Simulation summary

- Hg2TeSe (space group P-4m2): Stillinger-Weber (force field) atomic volume 30.8 A^3/atom